Calculated properties

Q: What does DFT-PBEsol give for TiPbSe3 (P4mm, #99)?
A: The conventional cell volume is 132.4 Å³, the number of formula units Z is 1 and the volume per atom is 26.48 Å³.

Q: What does DFT (r2SCAN) give for W2TbLiO8 (P1, #1)?
A: The unit cell volume is 147.7 Å³, the number of atoms in the cell is 12 and the volume per atom is 12.31 Å³.

Q: What does r2SCAN+rVV10 give for PbTe23S12O84 (P1, #1)?
A: The unit-cell volume (120 atoms) is 1711 Å³.

Q: What does DFT (r2SCAN) give for Heusler InAu2U?
A: The cell volume V is 350.9 Å³, the number of formula units Z is 4 and the volume per atom is 21.93 Å³.

Task: estimate the WC result for CN (Pnnm, #58).
Answer: unit-cell volume (8 atoms) 48.94 Å³

Q: What does r2SCAN+U give for V2Mg3O5 (R-3m, #166)?
A: The cell volume (hexagonal axes, Z = 3) is 287.7 Å³ and the volume per atom is 9.590 Å³.

Task: estimate the BEEF-vdW result for ilmenite nickel titanium trioxide.
Answer: unit cell volume (hexagonal axes, Z = 6) 311.7 Å³

Q: What does MEAM (force field) give for PdV (P4/nmm, #129) (remark: doubtful: it relaxed to a cell whose proportions differ from the given one's by over 8%)?
A: The volume of the conventional unit cell (Z = 2) is 57.41 Å³.

Task: estimate the GFN1-xTB (tight binding) result for zinc blende SnGe.
Answer: unit cell volume 226.2 Å³ and number of atoms in the cell 8

Q: What does hybrid DFT (HSE06) give for Al2GaIn3As6 (Cm, #8)?
A: The unit cell volume (Z = 2) is 610.6 Å³.

Q: What does r2SCAN+U give for barium cobalt arsenate (P-1, #2)?
A: The unit cell volume is 178.1 Å³ and the number of atoms in the cell is 13.

Q: What does DFT (r2SCAN) give for AuPtMo (Cmmm, #65)?
A: The unit cell volume is 191.2 Å³ and the number of atoms in the cell is 12.

Task: estimate the DFT (r2SCAN) result for Na2Li2ZrO4 (C2/m).
Answer: unit cell volume (18 atoms) 216.7 Å³ and volume per atom 12.04 Å³

Task: estimate the r2SCAN+rVV10 result for AgAuZr2 (Cmmm, #65).
Answer: cell volume (8 atoms) 153.7 Å³ and volume per atom 19.22 Å³

Task: estimate the r2SCAN+rVV10 result for InSb2Se (P-1, #2).
Answer: cell volume V (8 atoms) 262.6 Å³

Q: What does DFT-PBEsol give for ZnMoO4 (P2/c)?
A: The unit cell volume is 129.8 Å³ and the number of atoms in the cell is 12.